Simulation summary

When AuBi15Lu16O48 (P1) is calculated with r²SCAN, the unit cell volume (80 atoms) is 1218 Å³ and the volume per atom is 15.22 Å³.
When tetragonal TiSrO3 (I4/mcm) is calculated with GGA-PBE, the unit cell volume (20 atoms) is 244.7 Å³.
We ran SevenNet-0 (machine-learned potential) on ZnIrF6 (R-3) and found that its unit cell volume (hexagonal axes, Z = 3) is 327.6 Å³.
When Ga2In2NSb3 (P3m1) is calculated with HSE, the unit cell volume (8 atoms) is 213.7 Å³.
We ran r²SCAN on Fe2YSi2 (I4/mmm) and found that its unit cell volume is 147.5 Å³ and its number of formula units Z is 2.
When PtNiBr6 (R-3) is calculated with HSEsol (remark: not the ground state), the unit cell volume (hexagonal axes, Z = 3) is 571.6 Å³.
We ran GGA-PBEsol on BaSeO (Cc) and found that its unit cell volume (Z = 4) is 293.9 Å³.
When GaAl2Sc2N5 (R-3m) is calculated with r²SCAN, the unit cell volume (hexagonal axes, 30 atoms) is 291.9 Å³.
When Ti6Si2C (P-62m) is calculated with HSE, the unit cell volume (Z = 1) is 125.1 Å³ and the volume per atom is 13.90 Å³.
We ran GGA-PBE on Al2GaRu2Pt (Cmmm) and found that its unit cell volume is 167.2 Å³ and its number of formula units Z is 2.
When beta-Nb2N is calculated with MACE-MPA-0 (machine-learned potential), the unit cell volume is 124.4 Å³ and the number of formula units Z is 3.
We ran SevenNet-l3i5 (machine-learned potential) on rhombohedral CsGeCl3 (R3m) and found that its unit cell volume (hexagonal axes, Z = 3) is 520.8 Å³.
We ran GGA-PBEsol on stannite InZn2CuS4 (I-42m) and found that its unit cell volume (16 atoms) is 319.4 Å³.
When WV2C2 (R-3m) is calculated with vdW-DF3-opt1, the unit cell volume (hexagonal axes, 15 atoms) is 159.5 Å³.
We ran AM05 on ordered Sn0.25Ge0.375Si0.375 (Amm2) and found that its unit cell volume is 397.3 Å³ and its number of atoms in the cell is 16.
When Ba4CaS5 (R-3m) is calculated with r2SCAN+rVV10, the unit cell volume (hexagonal axes) is 916.5 Å³, the number of atoms in the cell is 30 and the volume per atom is 30.55 Å³.
We ran r2SCAN+rVV10 on filled skutterudite Fe4NdP12 and found that its unit cell volume is 469.2 Å³, its number of formula units Z is 2 and its volume per atom is 13.80 Å³.
When CsRbTl2Hg2S4 (P2) is calculated with PET-OMAD-S (machine-learned potential), the unit cell volume is 336.3 Å³ and the number of formula units Z is 1.
When HgCd3S4 (Pmm2) is calculated with HSE, the unit cell volume is 205.4 Å³ and the number of formula units Z is 1.
When Ag2InGaS4 (I-42m) is calculated with GGA-PBEsol, the unit cell volume (16 atoms) is 357.0 Å³ and the volume per atom is 22.31 Å³.
We ran optB88-vdW on L12 Ir3Nb and found that its unit cell volume (4 atoms) is 60.48 Å³ and its volume per atom is 15.12 Å³.
We ran r²SCAN on GeSiTe3 (P-31m) and found that its unit cell volume is 302.7 Å³ and its number of formula units Z is 2.
When LaLuAl2O6 (R32) is calculated with LAK, the unit cell volume (hexagonal axes, 30 atoms) is 319.8 Å³.
We ran r2SCAN+rVV10 on Nb2Ba2O7 (Imma) and found that its unit cell volume (Z = 4) is 648.6 Å³.